Simulation summary

According to r2SCAN with HSE06 band edges, a Mg-on-Ge antisite defect in chalcopyrite MgGeP2 (at the allowed chemical potentials that minimize its formation energy) (remark: further charges may be stable) has a defect formation energy with EF halfway between the VBM and CBM of 1.75 eV. According to LDA, Ca substituting for Mg in K2Mg2AsBi in P4mm (1 in 8) (remark: doubtful: it includes the strain energy of another functional's geometry) has a ΔE_sub of -0.59 eV. According to r2SCAN, Co3Ni2Ir2 in C2/m has a Fermi-level DOS projected onto Co 3d orbitals (per eV per Co atom) of 0.94, a Fermi-level DOS projected onto Ni 3d orbitals (per eV per Ni atom) of 0.82 and a Fermi-level DOS projected onto Ir 5d orbitals (per eV per Ir atom) of 0.73. At the r2SCAN level, SnNi2Tb2 in P4/mbm, #127 shows an average atomic basin volume of terbium from Bader analysis of 17.0 Å³, an average atomic basin volume of nickel from Bader analysis of 18.4 Å³ and an average atomic basin volume of tin from Bader analysis of 27.9 Å³. At the EAM (force field) level, NiAg in R-3m shows a min. optical phonon freq. at Γ (imag. as negative) of 58.39 cm⁻¹. At the ensemble Monte Carlo (on r2SCAN's valleys corrected by HSE06) level, MgBeSi2As4 in I-4 (bands: hse06, direction: fastest, kelvin: 300, field: 100, length: 50) shows a peak electron drift velocity of 1.10 10⁷ cm/s, an electric field to reach 90% of the maximum electron drift velocity of 19 kV/cm, a relative decrease in electron velocity between the peak-velocity field and twice that field of 10 %, a v_drift (electrons, F = 100 kV/cm) of 0.90 10⁷ cm/s, an average carrier energy for electrons under a 100 kV/cm applied field of 0.252 eV and an average electron velocity over the first 50 nm at 100 kV/cm of 1.36 10⁷ cm/s. According to r2SCAN, TcWTi2 in Fm-3m, #225 has a cell volume per atom of 15.3 Å³ per atom. At the r2SCAN+rVV10 level, ordered Sn0.2Ge0.8Te in Immm, #71 shows a reflectivity at 450 nm of 81 %, a reflectivity at 550 nm of 77 %, a reflectivity at 633 nm of 80 % and a reflectivity at 650 nm of 81 %.